Within r2SCAN+rVV10, ZrRh3(100) grown on BaZrO3(100) (remark: this method failed a lab check: work of separation) is found to have a work per unit area to separate the interface into two free surfaces of 1.74 J/m^2.